With DFT-HSE06, we obtain for Ge2S3 (Cmcm, #63) a computed minimum direct band gap of 2.56 eV.